Simulation summary

formula, symmetry, experiment, functional, vibrational entropy at 50 K [J/(mol K)], vibrational entropy at 100 K [J/(mol K)], vibrational entropy at 200 K [J/(mol K)], vibrational entropy at 298 K [J/(mol K)], vibrational entropy at 600 K [J/(mol K)], vibrational entropy at 1000 K [J/(mol K)]
Sr₂FeO₃Br, "P4/nmm, No. 129", -, r²SCAN+U+rVV10, 15.4, 56.7, 131.6, 188.3, 300.3, 387.1
Bi₂O₃ (bismuth oxide), "P2₁/c, No. 14", "Bi2O3 (monoclinic, P21/c): standard entropy = 151.5 J/(mol K) (298 K)", r²SCAN, 23.5, 55.5, 108.0, 147.5, 227.0, 289.0
lutetium tungsten oxide Lu₂WO₆, "P2/c, No. 13", -, r²SCAN, 13.5, 48.6, 120.6, 181.8, 315.9, 424.8
Ho₂SiO₄Se, "Pbcm, No. 57", -, r²SCAN, 16.8, 53.6, 122.4, 176.8, 294.4, 390.4
silver copper tantalum selenide AgCu₂TaSe₄, "P-42m, No. 111", -, r²SCAN+rVV10, 47.2, 119.2, 230.4, 304.0, 439.2, 540.8
ordered Sr₀.₅Ca₀.₅Te₂, "P4/nbm, No. 125", -, r²SCAN+rVV10, 24.3, 59.7, 106.2, 135.0, 186.6, 224.7
Zr₄RhZn intermetallic, "P4/mmm, No. 123", -, r²SCAN, 24.6, 80.4, 166.2, 222.6, 324.6, 400.8
K2TiF5, Pnma, -, r²SCAN+U, 22.4, 75.2, 166.4, 232.8, 362.4, 462.4
ZnO (zinc oxide), "P6₃mc, No. 186", "ZnO (zincite, P63mc): standard entropy = 43.9 J/(mol K) (298 K)", r²SCAN, 3.6, 12.4, 29.6, 44.2, 75.0, 99.4
magnesium palladium oxide MgPdO₃, "R3c, No. 161", -, r²SCAN, 2.0, 11.5, 42.0, 73.0, 146.0, 206.0
VCo₂Ni intermetallic, "R-3m, No. 166", -, r²SCAN, 3.2, 22.0, 67.2, 101.6, 167.6, 218.0
silver titanium telluride Ag₄TiTe₄, "I-42m, No. 121", -, r²SCAN+rVV10, 91.8, 192.6, 327.6, 413.1, 567.0, 681.3
Tl2Pt2O7, Fd-3m, -, r²SCAN, 21, 65, 151, 226, 388, 521
ScPtBi, F-43m, -, r²SCAN, 15.6, 44.4, 87.6, 115.5, 166.8, 204.6
KSb(PO4)2, R-3, -, r²SCAN, 20, 62, 146, 217, 378, 517
GaC4N2H4Cl3, C2/c, -, r²SCAN+rVV10, 32, 84, 167, 230, 378, 515
Yb2AlSi2, P4/mbm, -, r²SCAN, 16.0, 52.0, 114.5, 158.5, 242.0, 304.5
Cd3TeSe2, Fdd2, -, r²SCAN+rVV10, 56.4, 121.2, 211.2, 268.2, 370.8, 447.0
Cd3ZnTe4, I-42m, -, r²SCAN+rVV10, 76.8, 168.0, 290.4, 366.4, 504.0, 605.6
ScPtAl intermetallic, "Pnma, No. 62", -, r²SCAN, 9.9, 31.2, 68.4, 94.8, 144.6, 182.4
Li5AlO4, Pmmn, -, r²SCAN, 2, 16, 70, 129, 270, 389
barium calcium chromium oxide Ba₂CaCrO₆, "Fm-3m, No. 225", -, r²SCAN, 24, 77, 174, 250, 407, 530
cadmium beryllium telluride CdBeTe₂, "I-42d, No. 122", -, r²SCAN+rVV10, 25.6, 61.2, 112.0, 146.8, 212.8, 262.8
Y₃(SeO₃)₄F, "P6₃, No. 173", -, r²SCAN, 42, 130, 304, 444, 744, 986